Calculated properties

crystal	symmetry	functional	result
RbK3I4Br2Cl2	P1, no. 1	PET-MAD-S 1.6 (machine-learned potential)	volume of the conventional unit cell 484.8 Å³; number of formula units Z 1
CaMgHg2As2	P1, no. 1	HSE06	volume of the unit cell 149.4 Å³; number of formula units Z 1